DFT results

Ba2PtAg2 (C2/m) by r2SCAN => incompressibility 36 GPa
ZnSnF6 (zinc hexafluorostannate) (R-3) by r2SCAN => incompressibility 26 GPa
AgAu5Zn (P4/mmm) by r2SCAN => incompressibility 124 GPa
MgPd6Al (P4/mmm) by r2SCAN => incompressibility 161 GPa
PtTeBr2 (P-1) by r²SCAN+rVV10 => incompressibility 26 GPa
FrBaF3 (R3c) by PET-MAD-S 1.6 (machine-learned potential) => incompressibility 32 GPa
La3CoZn (C2/m) by r2SCAN => incompressibility 40 GPa
Hf4N3 (R-3m) by r2SCAN => incompressibility 236 GPa
Pd2AgTe (Fm-3m) by r2SCAN => incompressibility 123 GPa
Y2RhIr4Ge3 (P-4m2) by r2SCAN => incompressibility 184 GPa
NiSeO3 (Pnma) by r²SCAN+U+rVV10 => incompressibility 122 GPa
ZrB (zirconium monoboride) (R-3m) by r2SCAN => incompressibility 157 GPa
IrO3 (R-3c) by r2SCAN => incompressibility 131 GPa
AlTi3N2 MAX phase by r2SCAN => incompressibility 194 GPa
CuAu-ordered GaAs0.5P0.5 by r2SCAN => incompressibility 80 GPa
Na2UO4 (sodium monouranate) (P4/mmm) by r²SCAN+rVV10 => incompressibility 47 GPa
C14 Nb2Ni3Si by r2SCAN => incompressibility 223 GPa
CsMgAlF6 (Imma) by r2SCAN => incompressibility 68 GPa
SrBeF4 (P21/c) by r2SCAN => incompressibility 60 GPa
Mg2Zn3Si (R-3m) by r2SCAN => incompressibility 73 GPa
Mg4Pd2Ag (R-3m) by r2SCAN => incompressibility 73 GPa
Co3V(PO4)4 (Pm) by r²SCAN+U => incompressibility 67 GPa
SnGe2Se6 (C2/c) by r²SCAN+rVV10 => incompressibility 23 GPa
Al3InO4Cl4 (Fmm2) by rVV10 => incompressibility 48 GPa